First-principles data

[r²SCAN+rVV10] intermetallic Sr3AgBi3 (space group C2/m): energy above the hull (EAH) = 70 meV atom⁻¹, cohesive energy of the solid = 3.20 eV per atom, total DOS at the Fermi energy = 0.11 per eV per atom, unrenormalised electronic heat capacity coefficient = 1.82 mJ/(mol K²), mass density = 7.12 g/cc, ΔEf with SOC = -0.808 eV per atom
[r²SCAN+rVV10] barium gold fluoride (BaAuF) (space group Cmcm): energy above the hull (EAH) = 87 meV atom⁻¹, cohesive energy of the solid = 4.72 eV per atom, total DOS at the Fermi energy = 0.06 per eV per atom, unrenormalised electronic heat capacity coefficient = 0.45 mJ/(mol K²), mass density = 8.19 g/cc, ΔEf with SOC = -2.391 eV per atom
[r2SCAN] scandium manganese iron germanide (Sc2MnFeGe2) (space group Ibam): energy above the hull (EAH) = 13 meV atom⁻¹, cohesive energy of the solid = 4.58 eV per atom, total DOS at the Fermi energy = 0.34 per eV per atom, unrenormalised electronic heat capacity coefficient = 4.80 mJ/(mol K²), mass density = 5.62 g/cc
[r2SCAN] intermetallic Sc6MgZr (space group P4/mmm): energy above the hull (EAH) = 62 meV atom⁻¹, cohesive energy of the solid = 3.90 eV per atom, total DOS at the Fermi energy = 1.35 per eV per atom, unrenormalised electronic heat capacity coefficient = 25.52 mJ/(mol K²), mass density = 3.27 g/cc
[r2SCAN] hafnium nitride (Hf3N) (space group R-3c): energy above the hull (EAH) = 23 meV atom⁻¹, cohesive energy of the solid = 7.00 eV per atom, total DOS at the Fermi energy = 0.66 per eV per atom, unrenormalised electronic heat capacity coefficient = 6.20 mJ/(mol K²), mass density = 13.16 g/cc, ΔEf with SOC = -1.030 eV per atom
[r2SCAN] intermetallic YPtSn (space group P-62m): energy above the hull (EAH) = 0.0 meV atom⁻¹, cohesive energy of the solid = 5.54 eV per atom, total DOS at the Fermi energy = 0.30 per eV per atom, unrenormalised electronic heat capacity coefficient = 2.10 mJ/(mol K²), mass density = 10.3 g/cc, ΔEf with SOC = -1.168 eV per atom
[r²SCAN+rVV10] Ag2CdSnTe2Se2 (space group Fmm2): energy above the hull (EAH) = 49 meV atom⁻¹, cohesive energy of the solid = 2.98 eV per atom, total DOS at the Fermi energy = 0.004 per eV per atom, unrenormalised electronic heat capacity coefficient = 0.08 mJ/(mol K²), mass density = 5.89 g/cc, ΔEf with SOC = -0.286 eV per atom
[r2SCAN] intermetallic Co2Rh4Ir3 (space group C2/m): energy above the hull (EAH) = 50 meV atom⁻¹, cohesive energy of the solid = 5.82 eV per atom, total DOS at the Fermi energy = 0.98 per eV per atom, unrenormalised electronic heat capacity coefficient = 20.79 mJ/(mol K²), mass density = 15.25 g/cc, ΔEf with SOC = 0.014 eV per atom
[r2SCAN] Pd2Au3Ga2 (space group C2/m): energy above the hull (EAH) = 90 meV atom⁻¹, cohesive energy of the solid = 3.74 eV per atom, total DOS at the Fermi energy = 0.29 per eV per atom, unrenormalised electronic heat capacity coefficient = 4.76 mJ/(mol K²), mass density = 13.93 g/cc, ΔEf with SOC = -0.292 eV per atom
[r2SCAN] intermetallic NbNiAl (space group Imma): energy above the hull (EAH) = 0.0 meV atom⁻¹, cohesive energy of the solid = 5.39 eV per atom, total DOS at the Fermi energy = 0.53 per eV per atom, unrenormalised electronic heat capacity coefficient = 3.75 mJ/(mol K²), mass density = 7.06 g/cc
[r2SCAN] Hf4Fe3Pd (space group Pmmm): energy above the hull (EAH) = 88 meV atom⁻¹, cohesive energy of the solid = 5.69 eV per atom, total DOS at the Fermi energy = 0.54 per eV per atom, unrenormalised electronic heat capacity coefficient = 10.08 mJ/(mol K²), mass density = 12.53 g/cc, ΔEf with SOC = -0.260 eV per atom
[r2SCAN] Ti3NbSn2 (space group P-3m1): energy above the hull (EAH) = 0.0 meV atom⁻¹, cohesive energy of the solid = 4.88 eV per atom, total DOS at the Fermi energy = 0.54 per eV per atom, unrenormalised electronic heat capacity coefficient = 7.68 mJ/(mol K²), mass density = 7.21 g/cc, ΔEf with SOC = -0.379 eV per atom